Computed values

RbPbBiBr$_6$ (P$\bar{3}$1c)
functional: r2SCAN+rVV10
average QTAIM charge of Rb: 0.86 e
average QTAIM charge of Pb: 1.21 e
average QTAIM charge of Bi: 1.54 e
average QTAIM charge of Br: -0.60 e

Ba$_3$LaTe$_4$ (Cmmm)
functional: r2SCAN+rVV10
average QTAIM charge of Ba: 1.34 e
average QTAIM charge of La: 1.67 e
average QTAIM charge of Te: -1.42 e

TlMnBr$_4$ (P$\bar{1}$)
functional: r2SCAN+U+rVV10
average QTAIM charge of Tl: 0.70 e
average QTAIM charge of Mn: 1.42 e
average QTAIM charge of Br: -0.53 e

TlTiF$_5$ (Imma)
functional: DFT (r2SCAN)
average QTAIM charge of Tl: 0.94 e
average QTAIM charge of Ti: 2.54 e
average QTAIM charge of F: -0.70 e

TaNi14Zn (P4/mmm)
functional: DFT (r2SCAN)
average QTAIM charge of Ta: 1.29 e
average QTAIM charge of Ni: -0.12 e
average QTAIM charge of Zn: 0.38 e

ScHfTaO6 (P42nm)
functional: DFT (r2SCAN)
average QTAIM charge of Sc: 2.15 e
average QTAIM charge of Hf: 2.75 e
average QTAIM charge of Ta: 3.07 e
average QTAIM charge of O: -1.33 e

HgCrSbCl6 (P312)
functional: r2SCAN+U+rVV10
average QTAIM charge of Hg: 0.06 e
average QTAIM charge of Cr: 1.65 e
average QTAIM charge of Sb: 1.70 e
average QTAIM charge of Cl: -0.57 e

Ni$_5$Pt$_6$Sb (Immm)
functional: DFT (r2SCAN)
average QTAIM charge of Ni: 0.42 e
average QTAIM charge of Pt: -0.50 e
average QTAIM charge of Sb: 0.91 e